At the r²SCAN level, Sc₃Ru₃GeAs₂ (space group P6̄2m) shows a volume of 16 Å³ per atom.